{"compound": "Sr3NiN2O", "space_group": "P4/mmm", "system": "+0.75% biaxial strain in the (001) plane", "method": "EV93", "net magnetization [μB per atom]": 0.00}
{"compound": "V7RuBa24O40", "space_group": "I-4m2, No. 119", "method": "r2SCAN+U", "remark": "the magnetic order is undecided", "net magnetization [μB per atom]": 0.10}